{"formula": "Bi2WO6", "sg": "Aea2", "xc": "an optimally tuned hybrid (PBE-based, with a spin-orbit correction)", "calculated energy difference ΔE_g between the smallest direct and fundamental band gaps using the optimally tuned (OT) hybrid [eV]": 0.00}
{"formula": "BiNbO4", "sg": "Pnna", "xc": "an optimally tuned hybrid (PBE-based, with a spin-orbit correction)", "calculated energy difference ΔE_g between the smallest direct and fundamental band gaps using the optimally tuned (OT) hybrid [eV]": 0.11}